DFT results

r2SCAN run on Cr5MoW4 (P4/mmm) finished: volume-normalized absorption cross section of a small nanosphere in water (400–700 nm) = 8.3 μm²/μm³, volume-normalized absorption cross section of a small nanosphere in water (700–1350 nm) = 3.4 μm²/μm³
r2SCAN run on Zn5Sc4Ca (P4/mmm) finished: average volume per atom = 19.4 Å^3/atom
r²SCAN+U run on Ti3Mn5Ca7SrO24 (Cm) finished: E_f = -2.87 eV atom⁻¹
r2SCAN run on B3As2Sb (I-4m2), +2.25% [001]/[110] shear strain finished: minimum optical phonon frequency ω_min at the Γ point (imaginary modes negative) = 139.3 cm⁻¹, average κL at 300 K = 300.9 W m⁻¹ K⁻¹, phonon thermal conductivity perpendicular to the c-axis at 300 K = 365.2 W m⁻¹ K⁻¹, κl,avg (300 K, no isotope scattering) = 375.8 W m⁻¹ K⁻¹